Simulation summary

formula	symmetry	theory	remark	result
Y2C(0001) on MgNb2O6(100)	-	r2SCAN+rVV10 with HSE06 band edges	this method failed a lab check: a barrier's change between two metals on one substrate	Schottky barrier height for electrons 0.80 eV; Schottky barrier height for holes 4.38 eV
ordered Mg2Sn0.75Si0.25	Pm-3m	r²SCAN	-	shear elastic modulus 39.4 GPa; Young's modulus (Y) 93.1 GPa; transverse contraction ratio 0.18; density ρ 3.26 g/cm³; bulk modulus 48.8 GPa; Ranganathan–Ostoja-Starzewski anisotropy index 0.04
glassy Ta0.55Nb0.45O2.5	-	r2SCAN+rVV10	a learned potential made the glass; the cells have voids	high-frequency relative permittivity (ε_∞) 4.26; ε_s 22.8
intermetallic MnIrPd6	Fm-3m	r²SCAN	-	average volume of manganese atoms by Bader partitioning 10.7 Å³; average volume of iridium atoms by Bader partitioning 16.7 Å³; average volume of palladium atoms by Bader partitioning 15.1 Å³